DFT results

Zr2Mn3Al (P63/mmc); r2SCAN + SOC; orbital magnetic moment of zirconium with spins along c: -0.004 Bohr magnetons
W(110) on Al-ended LiAlO2(101) (γ-LiAlO2 structure); r2SCAN+rVV10; interface spacing: 2.02 angstrom